DFT results

compound & symmetry & system & functional & result & measured \\
\hline
WSSe & P-6m2 & Bi substituting for Se, 25% Bi & HSE06+D3(BJ) & calculated energy gap between occupied and unoccupied states 0.000 eV & - \\
cubic AlCe3 & Pm-3m, cubic & - & r2SCAN & E_form -0.23 eV per atom & AlCe3 (P63/mmc): formation enthalpy = -22 kcal/mol (298 K) \\
monoclinic CaBaN4 & C2/m, monoclinic & (111) surface plane & r2SCAN & surface energy 0.38 J/m² & - \\
P3121 BiPO4(0001) on Fd-3m ZnAl2S4(111) & - & - & r2SCAN+rVV10 & work of separation W_sep 1.34 J/m²; smallest cross-interface atomic separation 1.74 Å; interface dipole Δ 0.64 eV & - \\
orthorhombic Pd4Mg4Sr3 & Immm, orthorhombic & - & r2SCAN & Re εr at 633 nm wavelength -8.5; ε2 at 633 nm 11 & - \\
tetragonal Zn4Ti3Zr & P4/mmm, tetragonal & - & r2SCAN & size of the Zn NMR quadrupolar coupling CQ 1.10 MHz; highest pure quadrupole resonance frequency of zinc 0.326 MHz & - \\
TaMoC & C2/m & - & r2SCAN & principal EFG component Vzz at the Ta site -10.4 ×10²¹ V/m²; η of the EFG at Ta 0.32; size of the Ta NMR quadrupolar coupling CQ 797 MHz; highest pure quadrupole resonance frequency of tantalum 169 MHz; principal EFG component Vzz at the Mo site -3.43 ×10²¹ V/m²; η of the EFG at Mo 0.50 & - \\
Ba2Cu4SnGe3 & P-4m2 & - & r2SCAN & per-atom electron population of the occupied Sn(5p) states 3.1; mean energy of the filled tin 5p states measured from the Fermi level -2.81 eV; per-atom electron population of the occupied Ge(4s) states 1.7; mean energy of the filled germanium 4s states measured from the Fermi level -8.22 eV; per-atom electron population of the occupied Ge(4p) states 3.5; mean energy of the filled germanium 4p states measured from the Fermi level -2.42 eV & - \\